DFT results

Te8S [C2]; DFT-HSE06; formation energy per atom 0.02 eV atom⁻¹
Cs3AgSe [P21/m]; r²SCAN+rVV10; hole effective mass at 18° from the c* axis 0.85 m_0; effective hole mass parallel to b 0.99 m_0; hole mass 18° off the a-axis 3.1 m_0